Compound	Space group	Theory	Mean ε2 over 800–2500 nm (interband only, no Drude term)
TiTa2C2	C2/c	r2SCAN	26
lanthanum platinum zinc germanide (LaPtZnGe2)	P4/nmm	r2SCAN	26